First-principles data

1. sodium copper fluoride NaCu2F6 [C2/m]: r2SCAN effective density of states in the valence band at 300 K 1.3e+21 cm^-3, energy separation to the next valence band of the same spin 1.68 eV, absolute energy difference between the majority- and minority-spin VBMs 1.28 eV
2. potassium barium vanadium fluoride KBaVF6 [P3m1]: r2SCAN+U effective density of states in the valence band at 300 K 1.4e+21 cm^-3, energy separation to the next valence band of the same spin 0.02 eV
3. calcium chromium oxide Ca5Cr3O13 [P1]: r2SCAN+U effective density of states in the valence band at 300 K 1e+21 cm^-3, energy separation to the next valence band of the same spin 0.00 eV, absolute energy difference between the majority- and minority-spin VBMs 0.13 eV
4. C20H22CuN4O8 [P-1]: r2SCAN+rVV10 effective density of states in the valence band at 300 K 1.6e+20 cm^-3, energy separation to the next valence band of the same spin 0.36 eV, absolute energy difference between the majority- and minority-spin VBMs 0.00 eV
5. Cs2RbMo3F12 [R-3m]: r2SCAN+U effective density of states in the valence band at 300 K 4.4e+20 cm^-3, energy separation to the next valence band of the same spin 0.18 eV, absolute energy difference between the majority- and minority-spin VBMs 0.26 eV
6. strontium cobalt oxide Sr4CoO6 [R-3c]: r2SCAN+U effective density of states in the valence band at 300 K 5e+19 cm^-3, energy separation to the next valence band of the same spin 0.18 eV, absolute energy difference between the majority- and minority-spin VBMs 0.22 eV
7. RbLiUCl5 [C2/c]: r2SCAN+U effective density of states in the valence band at 300 K 9.2e+20 cm^-3, energy separation to the next valence band of the same spin 0.00 eV
8. barium silver neptunium sulfide Ba2Ag2NpS5 [C2/m]: r2SCAN+rVV10 effective density of states in the valence band at 300 K 1.8e+19 cm^-3, energy separation to the next valence band of the same spin 0.19 eV, absolute energy difference between the majority- and minority-spin VBMs 0.10 eV